Within r²SCAN+DMFT at 600 K with J = 0.5 eV and a fixed double counting, TiMn2GaC2 (P63/mmc) (j: 0.5, double counting: fixed, bands: r2scan, kelvin: 600) is found to have a magnetic-ion share of the DMFT DOS at the gap edge where that share is smaller (0 if gapless or if a wide band sets the gap) of 0.00 %.
AlIrNiZr (F-43m, #216) was studied in HSE06, where its calculated VBM–CBM gap equals 1.10 eV.
An O vacancy (V_O) in AsCuO4 (C2/m, #12) (Wyckoff 4i, at 0.15 0 0.59 in direct coordinates) was studied in r²SCAN+rVV10 with HSE06 band edges (remark: further charges may be stable), where its unpaired electron count at charge +2 equals 0.00 and its unpaired electron count at charge +1 equals 1.
Within r²SCAN, AlCo2La2 (Cmmm, #65) is found to have a resistivity × MFP, worst axis of 38.4 ×10⁻¹⁶ Ω m².
Li3TaTe4 (P-43m) was studied in mTASK, where its calculated VBM–CBM gap equals 2.59 eV.
GeV4Se8 (I-4m2) was studied in r²SCAN, where its occupied Se 4p band centre relative to EF equals -3.29 eV.
Pb substituting for Cu in CuInTe2 (I-42d) (1 in 8) was studied in BLYP (remark: doubtful: it includes the strain energy of another functional's geometry), where its energy of substitution equals 0.32 eV.
Within r²SCAN, SrAu(SeO3)2 (C2/c) is found to have an unsigned on-site spin magnetic moment (Au, w/ SOC) of 0.46 Bohr magnetons.